DFT results

SnAu2Sr8 (#12)
functional: r²SCAN
states at the Fermi level per eV per atom of its element (Sr 4d): 0.48
states at the Fermi level per eV per atom of its element (Au 5d): 0.027
states at the Fermi level per eV per atom of its element (Sn 5s): 0.010
states at the Fermi level per eV per atom of its element (Sn 5p): 0.29

MoP(10-10) [P-6m2] on top of BaSnF6(10-10) [R-3]
functional: r2SCAN+rVV10
remark: this method failed a lab check: work of separation
work of separation: 0.27 J/m²

Al5AgTi4 (#123)
functional: r²SCAN
bulk modulus: 120 GPa

In5AuRh6 (#65)
functional: r²SCAN
net magnetic moment: 0.00 μB per atom

Al3Au6Ca (#1)
functional: r²SCAN
plasma frequency: 4.35 eV
rms Fermi velocity: 6.40 ×10⁵ m/s
resistivity times mean free path: 17.8 ×10⁻¹⁶ Ω m²
lowest plasma frequency: 4.16 eV
highest plasma frequency: 4.62 eV
resistivity times mean free path along best axis: 16.9 ×10⁻¹⁶ Ω m²

AuTaHf (#129)
functional: PBEsol
remark: without LO-TO splitting
highest zone-center phonon frequency: 172 cm⁻¹

Co2ZnS4 (#227), calculated at 300 K
functional: r²SCAN
frequency below which heat is carried in 100 nm grains (50%): 98 cm-1
frequency below which heat is carried in 100 nm grains (90%): 247 cm-1

CuPtScMg (#216)
functional: r²SCAN
lowest optical phonon at the zone centre (negative if imaginary): 91.97 cm⁻¹
electron-phonon coupling constant λ: 0.400
electrons' mean free path at 300 K: 7.186 nm

Rh6LaSi3Sb (#187)
functional: r²SCAN
states at Fermi level with spin-orbit coupling: 0.42 per eV per atom

Al2SrC2 (#164)
functional: r²SCAN
computed least direct gap: 1.66 eV

(10-10)-oriented CdO surface (#176), t_film = 4.9 Å
functional: HSE06
surface electron affinity: 4.26 eV

ordered GaTe0.25S0.75 (#156)
functional: r2SCAN+D3(BJ)
mean electron effective mass: 0.21 electron masses

InCa2KBr6 (#146)
functional: PBEsol
static dielectric constant: 9.3

TiSrKF6 (#74)
functional: r2SCAN+U
net magnetic moment: 0.11 μB per atom

C10H6N4O4S2 (#14)
functional: r2SCAN+rVV10
electron mass (at 5° from a): 3.0 m_e
electron mass (along b): 3.0 m_e
electron mass (at 5° from the normal to the ab plane): 3.7 m_e

Cr4MnCoS8 (#216), calculated at 600 K
functional: r²SCAN
lattice thermal conductivity: 9.3 W/(m K)
isotopically pure lattice thermal conductivity: 9.3 W/(m K)
lattice thermal conductivity in 100 nm grains: 5.1 W/(m K)
lattice thermal diffusivity: 4.1 mm²/s
isochoric heat capacity: 2.24 MJ/(m³ K)
heat capacity weighted anharmonic linewidth percent of frequency: 1.2